| formula | symmetry | method | absorption of a small sphere in water (400 to 700 nm) [μm²/μm³] | absorption of a small sphere in water (700 to 1350 nm) [μm²/μm³] |
|---|---|---|---|---|
| Al6 Hf1 W1 | P4/mmm | r2SCAN meta-GGA | 7.4 | 2.8 |
| Mg1 Sc2 Sn3 | C2/c | r2SCAN meta-GGA | 11 | 3.9 |
| CsCl-type TmCd | - | r2SCAN meta-GGA | 19 | 6.3 |
| ordered BaIn1.5Ga2.5 | P-4m2 | r2SCAN meta-GGA | 12 | 4.6 |
| Ba3 Ga4 Ir2 | C2/m | r2SCAN meta-GGA | 20 | 8.2 |
| Au1 Ca4 Ga1 | C2/c | r2SCAN meta-GGA | 49 | 6.0 |
| La2Cu3Au2 | C2/m | r2SCAN meta-GGA | 24 | 4.8 |
| spinel CuCo2Se4 | Fd-3m | r2SCAN meta-GGA | 16 | 5.8 |